First-principles data

At the r²SCAN+DMFT at 600 K level, N₃Sc₂Ti₂ (space group No. 166) (double counting: following, bands: r2scan, kelvin: 600) (remark: with mostly assumed scattering) shows a paramagnetic-state electron thermal conductivity at 600 K from dynamical mean-field theory of 19.2 W/(m·K).